Computed values

According to HSE, amorphous Ge21Se64.8S14.2 (remark: a learned potential made the glass) has a calculated energy gap excluding band tails of 2.487 eV. According to HSE, amorphous Ge26As16Ga12Se34Te12 (remark: a learned potential made the glass) has a calculated energy gap excluding band tails of 1.690 eV. According to r²SCAN+D3, amorphous Ge29As24Se34.8S12.2 (remark: a learned potential made the glass) has a calculated energy gap excluding band tails of 1.518 eV. At the HSE level, amorphous As45Te55 (remark: a learned potential made the glass) shows a calculated energy gap excluding band tails of 1.300 eV.